Computed values

tetragonal Ti3Cu2Ga (No. 123) was studied in DFT-r2SCAN, where its mean field temperature equals 278 K and its magnon bandwidth equals 424 meV. fluckite (CaMn(HAsO4)2·2H2O) was studied in r²SCAN+U+rVV10, where its mean field temperature equals 6.4 K, its Curie Weiss temperature equals -9.8 K and its magnon bandwidth equals 0.78 meV. Within r²SCAN+U, monoclinic NaCoZr2F11 (No. 12) is found to have a mean field temperature of 1.8 K and a Curie Weiss temperature of -1.9 K. Within DFT-r2SCAN, tetragonal Ti4CrBi2 (No. 140) is found to have a mean field temperature of 281 K, a Curie Weiss temperature of 281 K and a magnon bandwidth of 238 meV. Within DFT-r2SCAN, LuNi4Au (F-43m) is found to have a mean field temperature of 192 K and a Curie Weiss temperature of 192 K. Within DFT-r2SCAN, monoclinic MnAsSe (No. 14) is found to have a mean field temperature of 531 K and a Curie Weiss temperature of 531 K. Within DFT-r2SCAN, VZnSn4 (P4/mcc) (remark: The state that began with all its spins parallel has lost its moments, and lies 40 meV per spin above this order in r2SCAN, which is far less than parallel spins do in the model. So its spins don't follow the model, and none of these values can be relied on) is found to have a mean field temperature of 1070 K, a Curie Weiss temperature of -1020 K and a magnon bandwidth of 379 meV. cubic LiAlCr4S8 (No. 216) was studied in DFT-r2SCAN, where its mean field temperature equals 176 K, its Curie Weiss temperature equals 142 K, its magnon bandwidth equals 43 meV and its fastest magnon speed equals 2.2 km/s. monoclinic AgCoF4 (No. 12) was studied in r²SCAN+U, where its mean field temperature equals 233 K, its Curie Weiss temperature equals -241 K, its magnon bandwidth equals 31 meV and its fastest magnon speed equals 17 km/s. monoclinic gadolinium sesquichloride (No. 12) was studied in r²SCAN+rVV10, where its mean field temperature equals 286 K and its Curie Weiss temperature equals -362 K. In experiments on it, the Curie-Weiss temperature is -166 K. Ti3CrIr2 (P4/mmm) was studied in DFT-r2SCAN, where its mean field temperature equals 558 K, its Curie Weiss temperature equals 558 K and its magnon bandwidth equals 422 meV. monoclinic Gd2V2O7 (No. 5) was studied in r²SCAN+U, where its mean field temperature equals 271 K, its Curie Weiss temperature equals -0.33 K and its magnon bandwidth equals 282 meV. Within DFT-r2SCAN, LiGdOSe (P4/nmm) is found to have a mean field temperature of 12 K, a Curie Weiss temperature of -26 K, a magnon bandwidth of 0.85 meV and a fastest magnon speed of 0.19 km/s. BaSrCuO3 (C2/m) was studied in DFT-r2SCAN, where its mean field temperature equals 448 K, its Curie Weiss temperature equals -325 K, its magnon bandwidth equals 495 meV and its fastest magnon speed equals 290 km/s. Within r²SCAN+U, MgNiF4 (Cmmm) is found to have a mean field temperature of 5.6 K and a Curie Weiss temperature of -0.16 K. Within DFT-r2SCAN, monoclinic Ag3WBr2Cl6 (No. 12) is found to have a mean field temperature of 194 K, a Curie Weiss temperature of 194 K and a magnon bandwidth of 156 meV. Within r²SCAN+U, monoclinic Ca4FeO5 (No. 12) is found to have a mean field temperature of 58 K, a Curie Weiss temperature of -58 K, a magnon bandwidth of 7.5 meV, a fastest magnon speed of 5.2 km/s and a slowest magnon speed of 0.67 km/s. Within DFT-r2SCAN, hexagonal TiAuAl (No. 194) is found to have a mean field temperature of 192 K, a Curie Weiss temperature of 97 K and a magnon bandwidth of 211 meV. tetragonal Sr3Mn2O6 (No. 139) was studied in DFT-r2SCAN, where its mean field temperature equals 297 K, its Curie Weiss temperature equals -332 K and its magnon bandwidth equals 41 meV.